Calculated properties

DFT-r2SCAN gives tetragonal V<sub>2</sub>TiGe in P4<sub>2</sub>/mmc, #131 a theoretical density of 6.32 g/cm³, an energy above the convex hull of competing phases of 102 meV/atom, an atomisation energy per atom of 4.85 eV atom⁻¹ and a N(E<sub>F</sub>) of 0.80 per eV per atom.

HSE06+D3 gives orthorhombic Ag<sub>2</sub>ICl<sub>2</sub> in Immm, #71 a theoretical density of 5.43 g/cm³ and an energy above the convex hull of competing phases of 115 meV/atom.

r2SCAN+rVV10 predicts that trigonal Cd<sub>2</sub>CaP<sub>2</sub> in P-3m1, #164 has a theoretical density of 4.92 g/cm³, an energy above the convex hull of competing phases of -110 meV/atom and an atomisation energy per atom of 3.12 eV atom⁻¹. Experimentally, it has a density of 4.87 g/cm³ (CaAl2Si2 type, X-ray density, X-ray diffraction).

r2SCAN+rVV10 predicts that amorphous ZrO<sub>2</sub>–HfO<sub>2</sub>–Y<sub>2</sub>O<sub>3</sub>–TiO<sub>2</sub> (51.9 mol% ZrO<sub>2</sub>, 32 mol% HfO<sub>2</sub>, 10.5 mol% Y<sub>2</sub>O<sub>3</sub>, 5.5 mol% TiO<sub>2</sub>) (remark: a learned potential made the glass) has a mass per unit volume of 6.62 g/cm³.

DFT-r2SCAN predicts that orthorhombic NbInO<sub>3</sub> in Pca2<sub>1</sub>, #29 (NM calculation) has a theoretical density of 5.65 g/cm³ and an atomisation energy per atom of 5.80 eV atom⁻¹.

DFT-r2SCAN predicts that triclinic BaCsSi<sub>2</sub>NH<sub>6</sub>F<sub>22</sub> in P1, #1 has a theoretical density of 2.72 g/cm³, an energy above the convex hull of competing phases of 18 meV/atom and an atomisation energy per atom of 3.85 eV atom⁻¹.

r2SCAN+rVV10 gives amorphous Si69La25Zr6 oxide (remark: a learned potential made the glass) a mass per unit volume of 3.62 g/cm³.

DFT-r2SCAN predicts that amorphous N<sub>20</sub>W<sub>80</sub> (remark: a learned potential made the glass) has a mass per unit volume of 17.1 g/cm³.

r2SCAN+rVV10 gives hexagonal SmO<sub>3</sub>H<sub>3</sub> a theoretical density of 5.30 g/cm³ and an energy above the convex hull of competing phases of -54 meV/atom. Experimentally, it has a density of 5.25 g/cm³.

DFT-r2SCAN predicts that tetragonal Ag<sub>3</sub>SrSF in I4/mmm, #139 (NM calculation) has a theoretical density of 6.94 g/cm³ and a N(E<sub>F</sub>) of 0.294 per eV per atom.

DFT-r2SCAN predicts that monoclinic Ge<sub>2</sub>O<sub>7</sub>B<sub>2</sub> in C2, #5 has a theoretical density of 3.14 g/cm³, an energy above the convex hull of competing phases of 73 meV/atom and an atomisation energy per atom of 5.71 eV atom⁻¹.

DFT-r2SCAN predicts that cubic KClO<sub>3</sub> in P-43m, #215 has a theoretical density of 1.89 g/cm³, an energy above the convex hull of competing phases of 147 meV/atom and an atomisation energy per atom of 2.90 eV atom⁻¹. In the lab, KClO3 (monoclinic, P21/m) shows a density of 2.32 g/cm³.

DFT-r2SCAN gives SrAg2O2 in I41/amd a theoretical density of 6.68 g/cm³.

DFT-r2SCAN predicts that monoclinic AlNi<sub>3</sub>Cu<sub>2</sub>K<sub>2</sub>O<sub>12</sub> in C2/m, #12 has a theoretical density of 3.79 g/cm³, an energy above the convex hull of competing phases of 43 meV/atom, an atomisation energy per atom of 4.34 eV atom⁻¹ and a N(E<sub>F</sub>) of 0.19 per eV per atom.

r2SCAN+rVV10 gives monoclinic SnLi<sub>2</sub>S<sub>3</sub> in C2/c, #15 a theoretical density of 3.53 g/cm³, an energy above the convex hull of competing phases of -23 meV/atom and an atomisation energy per atom of 3.72 eV atom⁻¹. When it is measured, the density is 3.507 g/cm³ (monoclinic, X-ray density).

DFT-r2SCAN predicts that tetragonal In<sub>2</sub>Ba<sub>3</sub>O<sub>5</sub>ClF in I4mm, #107 has a theoretical density of 5.75 g/cm³, an energy above the convex hull of competing phases of 22 meV/atom and an atomisation energy per atom of 4.92 eV atom⁻¹.